We ran r2SCAN + spin-orbit coupling on holes in bismuth scandium oxide Bi3ScO7 in No. 20 (remark: The undoped crystal's own electrons and holes change the coefficient by 10 μV/K or more up to 10²⁰ per cm³ at 300 K, up to 10²¹ at 600 K and up to 10²¹ at 900 K, and the second set's often at heavier doping and lower temperature too. Those values, of which some even have their sign reversed, hang on the overlap, and on giving electrons and holes the same relaxation time. r2SCAN can close a real gap. HSE06 gives these bands a gap of 0.12 eV) and found that its highest power factor over relaxation time (300 K) is 13 ×10¹⁰ W/(m K² s), its highest power factor over relaxation time (600 K) is 15 ×10¹⁰ W/(m K² s) and its highest power factor over relaxation time (900 K) is 7.2 ×10¹⁰ W/(m K² s).
When holes in CaAg2SiTe4 in No. 121 is calculated with HSE06 + spin-orbit coupling, the highest power factor over relaxation time (300 K) is 9.4 ×10¹⁰ W/(m K² s), the highest power factor over relaxation time (600 K) is 27 ×10¹⁰ W/(m K² s) and the highest power factor over relaxation time (900 K) is 39 ×10¹⁰ W/(m K² s).
We ran HSE06 + spin-orbit coupling on conduction electrons in CuAlGeS4 in No. 82 and found that its highest power factor over relaxation time (300 K) is 8.0 ×10¹⁰ W/(m K² s), its highest power factor over relaxation time (600 K) is 24 ×10¹⁰ W/(m K² s) and its highest power factor over relaxation time (900 K) is 37 ×10¹⁰ W/(m K² s).
We ran r2SCAN + spin-orbit coupling on holes in SmNbO4 in C2/c and found that its highest power factor over relaxation time (300 K) is 13 ×10¹⁰ W/(m K² s), its highest power factor over relaxation time (600 K) is 26 ×10¹⁰ W/(m K² s) and its highest power factor over relaxation time (900 K) is 32 ×10¹⁰ W/(m K² s).
When electrons in GaGeSe in R-3m is calculated with r2SCAN + spin-orbit coupling (remark: The undoped crystal's own electrons and holes change the coefficient by 10 μV/K or more up to 10¹⁸ per cm³ at 900 K, and the second set's often at heavier doping and lower temperature too. Those values hang on the gap, and on giving electrons and holes the same relaxation time. r2SCAN usually makes a gap too narrow. HSE06 gives these bands a gap of 0.98 eV), the highest power factor over relaxation time (with a coefficient of at least 100 microvolt per K, 300 K) is 1.2 ×10¹⁰ W/(m K² s) and the highest power factor over relaxation time (with a coefficient of at least 100 microvolt per K, 600 K) is 30 ×10¹⁰ W/(m K² s).